Calculated properties

[r²SCAN] Na2SnF6 (sodium tin fluoride) (space group P42/mnm): ε_inf = 1.90, ionic contribution to the dielectric constant = 2.51, refractive index n = 1.38, birefringence = 0.010, below-bandgap Fresnel reflectance = 0.025, α_e = 7.06 Å³ per formula unit
[r²SCAN] intermetallic Sr8AgGa2 (space group C2/m): single-crystal elastic constant C11 = 24.7 GPa, single-crystal elastic constant C12 = 13.0 GPa, single-crystal elastic constant C13 = 12.2 GPa, single-crystal elastic constant C22 = 37.0 GPa, single-crystal elastic constant C23 = 14.0 GPa, single-crystal elastic constant C33 = 31.9 GPa